Q: What does r2SCAN meta-GGA give for MoSnO4 (space group No. 109) (temperature: 300 K)?
A: The frequency below which phonons contribute 50% of κ_L is 90 cm-1 and the frequency below which phonons contribute 90% of κ_L is 199 cm-1.

Q: What does r2SCAN meta-GGA give for erbium tantalate (ErTaO4) (space group No. 13) (temperature: 600 K)?
A: The frequency below which phonons contribute 50% of κ_L is 69 cm-1 and the frequency below which phonons contribute 90% of κ_L is 409 cm-1.

Task: estimate the r2SCAN meta-GGA result for Ca2SrO3 (space group No. 164) (temperature: 300 K).
Answer: frequency below which phonons contribute 50% of κ_L 86 cm-1 and frequency below which phonons contribute 90% of κ_L 237 cm-1

Q: What does r²SCAN+rVV10 give for VUBa3S6 (space group No. 167) (temperature: 600 K)?
A: The frequency below which phonons contribute 50% of κ_L is 35 cm-1 and the frequency below which phonons contribute 90% of κ_L is 97 cm-1.

Q: What does r2SCAN meta-GGA give for Sr2AgF6 (space group Cmce) (at 300 K)?
A: The frequency below which phonons contribute 50% of κ_L is 40 cm-1 and the frequency below which phonons contribute 90% of κ_L is 158 cm-1.

Task: estimate the r2SCAN meta-GGA result for GaGd3O6 (space group No. 36) (temperature: 600 K).
Answer: frequency below which phonons contribute 50% of κ_L 51 cm-1 and frequency below which phonons contribute 90% of κ_L 145 cm-1

Task: estimate the r²SCAN+rVV10 result for IrS4 (space group No. 14) (temperature: 600 K).
Answer: frequency below which phonons contribute 50% of κ_L 43 cm-1 and frequency below which phonons contribute 90% of κ_L 99 cm-1

Task: estimate the r2SCAN meta-GGA result for Sr4LaO10B3 (space group No. 8) (temperature: 300 K).
Answer: frequency below which phonons contribute 90% of κ_L 186 cm-1

Task: estimate the r²SCAN+rVV10 result for Y2CaTe4 (space group No. 10) (temperature: 600 K).
Answer: frequency below which phonons contribute 50% of κ_L 46 cm-1 and frequency below which phonons contribute 90% of κ_L 112 cm-1

Task: estimate the r2SCAN meta-GGA result for GaNi2Ti2Sb (space group No. 122) (temperature: 300 K).
Answer: frequency below which phonons contribute 50% of κ_L 75 cm-1 and frequency below which phonons contribute 90% of κ_L 143 cm-1

Task: estimate the r2SCAN meta-GGA result for ReDy3O7 (space group No. 20) (temperature: 300 K).
Answer: frequency below which phonons contribute 50% of κ_L 50 cm-1 and frequency below which phonons contribute 90% of κ_L 160 cm-1

Task: estimate the r2SCAN meta-GGA result for indium tellurate (In2TeO6) (space group No. 150) (temperature: 600 K).
Answer: frequency below which phonons contribute 50% of κ_L 53 cm-1 and frequency below which phonons contribute 90% of κ_L 125 cm-1